First-principles data

When Ag4Fe2Sn2Se7S in Pm (at 4 GPa) is calculated with r2SCAN, the longest distance from S to its first shell of neighbours is 2.470 Å and the change in volume is -6.654 %.